{"formula": "tetragonal PtRb₂H₄", "sg": "P4₂/mnm", "xc": "DFT-r2SCAN", "vib. entropy (50 K) [J/(mol K)]": 42.7, "vib. entropy (100 K) [J/(mol K)]": 86.8, "vib. entropy (200 K) [J/(mol K)]": 142.1, "vib. entropy (298 K) [J/(mol K)]": 180.6, "vib. entropy (600 K) [J/(mol K)]": 263.9, "vib. entropy (1000 K) [J/(mol K)]": 338.1}
{"formula": "tetragonal Al₅AgSe₈", "sg": "P4̄2m", "xc": "r²SCAN+rVV10", "vib. entropy (50 K) [J/(mol K)]": 63, "vib. entropy (100 K) [J/(mol K)]": 167, "vib. entropy (200 K) [J/(mol K)]": 336, "vib. entropy (298 K) [J/(mol K)]": 456, "vib. entropy (600 K) [J/(mol K)]": 687, "vib. entropy (1000 K) [J/(mol K)]": 862}